First-principles data

Q: What does SCAN give for kotulskite (PdTe) in P63/mmc?
A: The E_f is -0.42 eV atom⁻¹.
In the lab, it shows a formation enthalpy of -37.7 kJ/mol, or -0.195 eV/atom (kotulskite, 298.15 K).

Q: What does GGA-PBEsol give for Ge2 Si1 in I4/mmm?
A: The E_f is 0.34 eV atom⁻¹.

Task: estimate the r2SCAN+rVV10 result for calcium yttrium telluride (Ca₆YTe₈) in Fm3̄m.
Answer: E_f -1.76 eV atom⁻¹

Q: What does r2SCAN meta-GGA give for the Mg-Pt-In compound MgPt₂In₃ in Pmc2₁?
A: The E_f is -0.58 eV atom⁻¹.